First-principles data

Within r2SCAN meta-GGA, UIrSi3 (space group I4mm) is found to have an unscreened free-electron (Drude) plasma energy of 2.23 eV, an energy of the lowest-lying plasmon of 17.64 eV, an α$_s$ (opaque sample) of 47 %, a luminous transmittance T$_{lum}$ for a 10 nm thin film of 21 % and an average imaginary part of the interband relative permittivity (800–2500 nm) of 34. YMg2Si2 (space group P4/mmm) was studied in r2SCAN meta-GGA, where its unscreened free-electron (Drude) plasma energy equals 4.22 eV, its minimum Drude plasma frequency over polarization directions equals 3.22 eV, its energy of the lowest-lying plasmon equals 14.58 eV, its α$_s$ (opaque sample) equals 47 %, its luminous transmittance T$_{lum}$ for a 10 nm thin film equals 23 % and its bandwidth of hyperbolic dispersion equals 0.00 eV. Ba$_4$SrZn$_5$ (space group No. 123) was studied in r2SCAN meta-GGA, where its unscreened free-electron (Drude) plasma energy equals 4.31 eV, its minimum Drude plasma frequency over polarization directions equals 3.72 eV, its energy of the lowest-lying plasmon equals 8.61 eV, its plasmonic figure of merit −ε′/ε″ at 633 nm equals 0.39, its α$_s$ (opaque sample) equals 34 % and its luminous transmittance T$_{lum}$ for a 10 nm thin film equals 35 %. Sr$_2$Pd$_4$In$_3$Ge (space group No. 115) was studied in r2SCAN meta-GGA, where its unscreened free-electron (Drude) plasma energy equals 4.48 eV, its minimum Drude plasma frequency over polarization directions equals 3.17 eV, its energy of the lowest-lying plasmon equals 10.76 eV, its plasmonic figure of merit −ε′/ε″ at 633 nm equals 1.5, its α$_s$ (opaque sample) equals 29 % and its luminous transmittance T$_{lum}$ for a 10 nm thin film equals 45 %. Within r2SCAN meta-GGA, ScHf3S6 (space group C2/m) is found to have an unscreened free-electron (Drude) plasma energy of 4.11 eV, a minimum Drude plasma frequency over polarization directions of 3.43 eV, an energy of the lowest-lying plasmon of 20.58 eV, a plasmonic figure of merit −ε′/ε″ at 633 nm of 0.11, an α$_s$ (opaque sample) of 56 % and a luminous transmittance T$_{lum}$ for a 10 nm thin film of 76 %. tricopper silicide (space group No. 59) was studied in r2SCAN meta-GGA, where its unscreened free-electron (Drude) plasma energy equals 7.23 eV, its minimum Drude plasma frequency over polarization directions equals 6.53 eV, its plasmonic figure of merit −ε′/ε″ at 633 nm equals 0.16, its α$_s$ (opaque sample) equals 32 %, its luminous transmittance T$_{lum}$ for a 10 nm thin film equals 37 % and its average imaginary part of the interband relative permittivity (800–2500 nm) equals 20. SrIn$_6$Sn$_2$ (space group No. 164) was studied in r2SCAN meta-GGA, where its unscreened free-electron (Drude) plasma energy equals 5.66 eV, its minimum Drude plasma frequency over polarization directions equals 3.06 eV, its energy of the lowest-lying plasmon equals 11.59 eV, its plasmonic figure of merit −ε′/ε″ at 633 nm equals 1.1, its α$_s$ (opaque sample) equals 19 % and its luminous transmittance T$_{lum}$ for a 10 nm thin film equals 14 %. Y$_6$Sn$_2$AsTe$_3$ (space group No. 12) was studied in r2SCAN+rVV10, where its unscreened free-electron (Drude) plasma energy equals 2.96 eV, its minimum Drude plasma frequency over polarization directions equals 2.74 eV, its energy of the lowest-lying plasmon equals 15.26 eV, its α$_s$ (opaque sample) equals 62 %, its luminous transmittance T$_{lum}$ for a 10 nm thin film equals 42 % and its bandwidth of hyperbolic dispersion equals 0.00 eV. LiPdPt$_6$ (space group No. 225) was studied in r2SCAN meta-GGA, where its unscreened free-electron (Drude) plasma energy equals 6.45 eV, its plasmonic figure of merit −ε′/ε″ at 633 nm equals 1.1, its α$_s$ (opaque sample) equals 21 %, its luminous transmittance T$_{lum}$ for a 10 nm thin film equals 19 % and its average imaginary part of the interband relative permittivity (800–2500 nm) equals 59. NiRhPt (space group No. 63) was studied in r2SCAN meta-GGA, where its unscreened free-electron (Drude) plasma energy equals 6.35 eV, its minimum Drude plasma frequency over polarization directions equals 5.45 eV, its energy of the lowest-lying plasmon equals 23.35 eV, its plasmonic figure of merit −ε′/ε″ at 633 nm equals 0.75, its α$_s$ (opaque sample) equals 24 % and its luminous transmittance T$_{lum}$ for a 10 nm thin film equals 16 %. Within r2SCAN meta-GGA, ScTiRhPt (space group No. 216) is found to have an unscreened free-electron (Drude) plasma energy of 5.69 eV, an energy of the lowest-lying plasmon of 12.18 eV, a plasmonic figure of merit −ε′/ε″ at 633 nm of 0.47, an α$_s$ (opaque sample) of 39 %, a luminous transmittance T$_{lum}$ for a 10 nm thin film of 52 % and an average imaginary part of the interband relative permittivity (800–2500 nm) of 28. TiIr6Zn5 (space group Cmmm) was studied in r2SCAN meta-GGA, where its unscreened free-electron (Drude) plasma energy equals 5.78 eV, its minimum Drude plasma frequency over polarization directions equals 5.50 eV, its energy of the lowest-lying plasmon equals 20.06 eV, its α$_s$ (opaque sample) equals 41 %, its luminous transmittance T$_{lum}$ for a 10 nm thin film equals 26 % and its bandwidth of hyperbolic dispersion equals 0.00 eV. ScRhGe (space group No. 129) was studied in r2SCAN meta-GGA, where its unscreened free-electron (Drude) plasma energy equals 3.12 eV, its minimum Drude plasma frequency over polarization directions equals 2.77 eV, its energy of the lowest-lying plasmon equals 15.48 eV, its α$_s$ (opaque sample) equals 48 %, its luminous transmittance T$_{lum}$ for a 10 nm thin film equals 21 % and its bandwidth of hyperbolic dispersion equals 0.00 eV. Ca4Pt (space group Pm-3m) was studied in r2SCAN meta-GGA, where its unscreened free-electron (Drude) plasma energy equals 3.31 eV, its energy of the lowest-lying plasmon equals 7.01 eV, its plasmonic figure of merit −ε′/ε″ at 633 nm equals 1.4, its α$_s$ (opaque sample) equals 34 %, its luminous transmittance T$_{lum}$ for a 10 nm thin film equals 58 % and its average imaginary part of the interband relative permittivity (800–2500 nm) equals 33. LaNiRhSnAs (space group P4/nmm) was studied in r2SCAN meta-GGA, where its unscreened free-electron (Drude) plasma energy equals 4.44 eV, its minimum Drude plasma frequency over polarization directions equals 3.87 eV, its energy of the lowest-lying plasmon equals 14.52 eV, its α$_s$ (opaque sample) equals 46 %, its luminous transmittance T$_{lum}$ for a 10 nm thin film equals 35 % and its bandwidth of hyperbolic dispersion equals 0.00 eV. Within r2SCAN meta-GGA, LaCuAs$_2$ (space group No. 129) is found to have an unscreened free-electron (Drude) plasma energy of 5.03 eV, a minimum Drude plasma frequency over polarization directions of 0.84 eV, an energy of the lowest-lying plasmon of 15.10 eV, an α$_s$ (opaque sample) of 48 %, a luminous transmittance T$_{lum}$ for a 10 nm thin film of 37 % and a bandwidth of hyperbolic dispersion of 1.14 eV.